Calculated properties

1. Au4Be3 (I4/mmm): r²SCAN bandgap calculated with spin–orbit coupling (SOC) 0.00 eV
2. c-indium(III) oxide, Co_In defect, Wyckoff position 8a at (0, 0, 0), chemical potentials most favourable to the defect: r2SCAN with HSE06 band edges (remark: further charges may be stable) formation energy with the Fermi level at midgap 0.78 eV
3. Hf6MnAl2 (P-62m): r2SCAN + spin-orbit coupling anisotropy constant K 0.76 MJ/m³, magnetic anisotropy ΔE 0.84 meV per magnetic atom
4. CaAg₂V₄O₁₂ (P4/nbm, tetragonal): r²SCAN mean net atomic charge of Ag from Bader analysis 0.82 e, mean net atomic charge of Ca from Bader analysis 1.68 e, mean net atomic charge of V from Bader analysis 2.26 e, mean net atomic charge of O from Bader analysis -1.03 e
5. CsErO₂ (P6₃/mmc, hexagonal): GW (G₀W₀@r2SCAN) (remark: 4f levels left out) calculated electronic band gap 4.90 eV
6. Mg2SnSiN4 (I-42m), electrons: HSE06 + spin-orbit coupling 900 K Seebeck coefficient when doped to 1e+18 carriers per cubic centimeter -468 μV/K, 900 K Seebeck coefficient when doped to 1e+19 carriers per cubic centimeter -274 μV/K, 900 K Seebeck coefficient when doped to 1e+20 carriers per cubic centimeter -109 μV/K
7. Ca₂AsI (R3̄m, rhombohedral): r2SCAN+rVV10 ratio of bulk modulus to shear modulus 1.54, compressional wave velocity 4.15 km/s, vt 2.45 km/s, mean acoustic wave velocity 2.72 km/s, Debye temperature θD 259 K, lower limit of lattice thermal conductivity 0.52 W/(m·K)
8. Tb₂Al₃Si₂ (C2/m, monoclinic): r²SCAN average atomic basin volume of terbium from Bader analysis 17.4 Å^3, average atomic basin volume of aluminum from Bader analysis 16.3 Å^3, average atomic basin volume of silicon from Bader analysis 24.9 Å^3
9. NdAuSn (P63/mmc): r²SCAN absorption cross section per particle volume (C_abs/V) for a small sphere immersed in water, 400 to 700 nm 18 μm²/μm³, absorption cross section per particle volume (C_abs/V) for a small sphere immersed in water, 700 to 1350 nm 5.3 μm²/μm³
10. KBa5Hf5NbO18 (Pmmm): r²SCAN volume 14.3 Å³/atom
11. RbCrV2O7 (P2/c): r2SCAN+U root-mean-square displacement of Rb along one axis at 0 K 0.051 Å, root-mean-square displacement of Cr along one axis at 0 K 0.037 Å, root-mean-square displacement of V along one axis at 0 K 0.038 Å, root-mean-square displacement of O along one axis at 0 K 0.057 Å
12. C₉H₁₂BrNO₃S (P1̄, triclinic): r2SCAN+rVV10 shifted to the HSE06 gap optical absorption edge at 1 μm⁻¹ (direct transitions only) 5.97 eV, calculated excess of the optical onset over the energy gap 0.09 eV, optical absorption edge at 10 μm⁻¹ (direct transitions only) 6.10 eV, absorption coefficient at 589 nm from direct transitions 0.00 per μm, theoretical maximum power conversion efficiency of a 0.5 μm thick solar cell from direct absorption 0.0 %